Simulation summary

Q: What does PBE give for monoclinic Ni2PtPdTi4Si4 in Pm?
A: The volume of the conventional unit cell (Z = 1) is 169.1 Å³.